First-principles data

Ta2MoSe4Te2 (space group P3m1) was studied in PBEsol+DMFT, where its electronic specific heat coefficient Cel/T equals 14.922 mJ/(mol K²).

Ta5VCoSb (space group Pmm2, No. 25) was studied in PBEsol+DMFT, where its electronic specific heat coefficient Cel/T equals 45.280 mJ/(mol K²).

Within PBEsol+DMFT, TaTi3C2 (space group P-3m1) is found to have an electronic specific heat coefficient Cel/T of 14.286 mJ/(mol K²).

Within PBEsol+DMFT, YHfNi (space group P4/nmm, No. 129) is found to have an electronic specific heat coefficient Cel/T of 7.140 mJ/(mol K²).

Within PBEsol+DMFT, Co3CuInBi (space group P3m1) is found to have an electronic specific heat coefficient Cel/T of 34.362 mJ/(mol K²).

Within PBEsol+DMFT, Ti3ZnGa3Ge2 (space group P-62m, No. 189) is found to have an electronic specific heat coefficient Cel/T of 14.616 mJ/(mol K²).

Ti3Co2Li3 (space group P-62m) was studied in PBEsol+DMFT, where its electronic specific heat coefficient Cel/T equals 14.504 mJ/(mol K²).

Within PBEsol+DMFT, Gd2CuO4 (gadolinium copper oxide) (space group I4/mmm, No. 139) is found to have an electronic specific heat coefficient Cel/T of 3.465 mJ/(mol K²).

Within PBEsol+DMFT, ZnRuAs (space group P4/nmm, No. 129) is found to have an electronic specific heat coefficient Cel/T of 3.141 mJ/(mol K²).

Within PBEsol+DMFT, VPt2Se3Te3 (space group P31m, No. 157) is found to have an electronic specific heat coefficient Cel/T of 55.413 mJ/(mol K²).

PdInSn (space group R3m, No. 160) was studied in PBEsol+DMFT, where its electronic specific heat coefficient Cel/T equals 2.892 mJ/(mol K²).

Co4PdPt3 (space group Cm) was studied in PBEsol+DMFT, where its electronic specific heat coefficient Cel/T equals 148.96 mJ/(mol K²).

V2Mn4GeSi (space group P4/mmm) (P4/mmm order with 33% unlike pairs) was studied in PBEsol+DMFT, where its electronic specific heat coefficient Cel/T equals 20.296 mJ/(mol K²).

Within PBEsol+DMFT, a (10-10)-oriented O3-LiMoO2 surface (5.6 Å thick film) is found to have an electronic specific heat coefficient Cel/T of 4.324 mJ/(mol K²).

Within PBEsol+DMFT, TiCo2NiAl2 (space group Amm2, No. 38) is found to have an electronic specific heat coefficient Cel/T of 11.826 mJ/(mol K²).

YNiCu (space group Pmma, No. 51) (-1% biaxial strain parallel to (100)) was studied in PBEsol+DMFT, where its electronic specific heat coefficient Cel/T equals 6.450 mJ/(mol K²).

CuAl2-type iron hemiboride (Fe2B) (under 8 GPa) was studied in PBEsol+DMFT, where its electronic specific heat coefficient Cel/T equals 39.45 mJ/(mol K²). Experiment gives Fe2B (I4/mcm) at ambient pressure a Sommerfeld coefficient of 10.641 mJ/(mol K²).

Pt5PdZn4 (space group P4/mmm) was studied in PBEsol+DMFT, where its electronic specific heat coefficient Cel/T equals 9.12 mJ/(mol K²).

The (010) surface of V2IrTe6 (space group C2/m) (5.9 Å film) was studied in PBEsol+DMFT, where its electronic specific heat coefficient Cel/T equals 13.734 mJ/(mol K²).

Mn4Fe3Ni (space group P-4m2) was studied in PBEsol+DMFT, where its electronic specific heat coefficient Cel/T equals 71.744 mJ/(mol K²).

MoW2C (space group Cmcm) was studied in PBEsol+DMFT, where its electronic specific heat coefficient Cel/T equals 5.384 mJ/(mol K²).

Rh5Ni (space group Cmmm, No. 65) was studied in PBEsol+DMFT, where its electronic specific heat coefficient Cel/T equals 35.850 mJ/(mol K²).

Mo3N (space group P6322, No. 182) was studied in PBEsol+DMFT, where its electronic specific heat coefficient Cel/T equals 7.624 mJ/(mol K²).

Within PBEsol+DMFT, Hf3FeRh2 (space group P4/mmm, No. 123) (-1.2% biaxial strain parallel to (001)) is found to have an electronic specific heat coefficient Cel/T of 19.950 mJ/(mol K²).